BiReO4 [Cmcm, orthorhombic] was studied in r2SCAN, where its volume of the unit cell (24 atoms) equals 318.7 Å³. Hf4AgIn3 [I4/mmm, tetragonal] was studied in r2SCAN, where its volume of the unit cell (16 atoms) equals 331.6 Å³. CoS2 [Pa-3] was studied in CHGNet 0.3.0 (machine-learned potential), where its volume of the unit cell equals 165.7 Å³, its number of atoms in the cell equals 12 and its volume per atom equals 13.81 Å³. Within r2SCAN+U, Na2ZnMnO4 [P2/m, monoclinic] is found to have a volume of the unit cell of 82.24 Å³ and a number of formula units Z of 1. Within r2SCAN, NbZnAl2 [P4/mmm, tetragonal] is found to have a volume of the unit cell of 61.24 Å³ and a number of atoms in the cell of 4. Ca2ScPt7As3 [I-4m2, tetragonal] was studied in r2SCAN, where its volume of the unit cell equals 475.0 Å³, its number of formula units Z equals 2 and its volume per atom equals 18.27 Å³. Nb3TiC2N2 [Pmm2, orthorhombic] was studied in PBEsol, where its volume of the unit cell (8 atoms) equals 84.13 Å³. Li2SiS3 [Imm2, orthorhombic] was studied in PET-MAD-S 1.6 (machine-learned potential), where its volume of the unit cell (Z = 2) equals 231.4 Å³ and its volume per atom equals 19.28 Å³.